First-principles data

## monoclinic Ca2ThPuN4 [P2/m]
r2SCAN meta-GGA results
b-axis electron effective mass: 5.8 m_e
electron effective mass along a direction 8° from [10−1]: 30 m_e
electron effective mass along a direction 9° from [101]: 34 m_e

## cubic ordered In0.25Al0.75Sb [P-43m]
r2SCAN+rVV10 and r2SCAN results
elastic modulus c11: 81.3 GPa
elastic modulus c12: 41.1 GPa
elastic modulus c44: 37.6 GPa

## amorphous Al0.58Sc0.22Si0.2O1.6
r2SCAN+rVV10 results
remark: a learned potential made the glass
Cahill minimum lattice thermal conductivity at 300 K: 1.3 W m-1 K-1
Cahill minimum lattice thermal conductivity κ_min at high temperature: 1.6 W m-1 K-1
longitudinal acoustic (LA) sound velocity v_LA: 7.24 km/s
transverse sound velocity: 4.00 km/s

## rhombohedral ZrSHCl [R3m], +2.4% uniaxial strain along [1-100]
HSE06+D3(BJ) results
lowest optical-branch frequency at the BZ center (negative for an imaginary mode): 190.1 cm⁻¹